DFT results

Within at 0 K, r²SCAN, Pb(OH)Br (lead hydroxybromide) [P6_3mc] is found to have a largest component of the clamped Pockels tensor of 19.26 pm/V, a maximum clamped electro-optic figure of merit n³r of 208.5 pm/V and a maximum ratio of clamped n³r to the dielectric constant in the field direction of 13.81 pm/V.